Computed values

- cesium calcium chloride Cs2CaCl4 [#62]: DFT-r2SCAN unit-cell volume 1103 Å³, number of atoms in the cell 28
- zirconium vanadium nitride ZrV2N3 [#164]: DFT-r2SCAN unit-cell volume (Z = 1) 58.61 Å³
- Ag3GaO5Si [#85]: DFT-r2SCAN unit-cell volume 1063 Å³, number of formula units Z 8, volume per atom 13.29 Å³
- copper magnesium aluminum sulfide CuMg2AlS4 [#82]: r2SCAN+D4 unit-cell volume (16 atoms) 323.5 Å³
- Ag2AsCuO4 [#1]: DFT-r2SCAN unit-cell volume (8 atoms) 107.8 Å³
- hafnium vanadium nitride HfVN2 [#59]: PET-OMat-S (machine-learned potential) (remark: not the ground state) unit-cell volume (8 atoms) 83.55 Å³
- Ta2Nb5Mo intermetallic [#139]: DFT-r2SCAN unit-cell volume 282.7 Å³, number of formula units Z 2, volume per atom 17.67 Å³
- O5SiTiZn [#9]: DFT-r2SCAN unit-cell volume 300.2 Å³, number of formula units Z 4
- SrPd4Sn12 intermetallic [#204]: r2SCAN+rVV10 unit-cell volume (34 atoms) 840.1 Å³
- Y2Mn2Fe15 intermetallic [#166]: DFT-r2SCAN unit-cell volume (hexagonal axes, Z = 3) 797.4 Å³
- zirconium germanide ZrGe2 [#63]: DFT-PBEsol unit-cell volume 213.1 Å³, number of formula units Z 4
- Pt3GaTe2 [P63/mmc]: DFT-r2SCAN unit-cell volume 257.3 Å³, number of atoms in the cell 12, volume per atom 21.44 Å³
- Pd3SnSe5 [R3]: DFT-r2SCAN unit-cell volume (hexagonal axes, Z = 3) 552.9 Å³
- B2O4Zn [#82]: DFT-HSE06 unit-cell volume 116.1 Å³, number of formula units Z 2
- titanium niobium carbide TiNbC2 [#123]: PET-MAD-S 1.6 (machine-learned potential) unit-cell volume (4 atoms) 43.11 Å³, volume per atom 10.78 Å³
- bcc Ru: PET-OMAD-S (machine-learned potential) unit-cell volume 27.44 Å³, number of atoms in the cell 2